Q: What does PBEsol give for LiRbK2OI2 in I4mm, No. 107?
A: The mean electron mass is 0.35 m_e.